Within r²SCAN+rVV10 and r²SCAN, Cs₂TlCl₅ [Pnma, no. 62] is found to have a position of the strongest infrared absorption band of 76 cm-1, an intensity of the strongest infrared line of 166 km/mol, a summed IR intensity ΣI_IR of 952 km/mol and a maximum polar-mode LO frequency ω_LO of 279 cm-1.
Mg₂NiTa₂O₈ [C2/c, no. 15] was studied in r²SCAN+U and HSE06, where its position of the strongest infrared absorption band equals 480 cm-1, its intensity of the strongest infrared line equals 1435 km/mol, its summed IR intensity ΣI_IR equals 11461 km/mol and its maximum polar-mode LO frequency ω_LO equals 861 cm-1.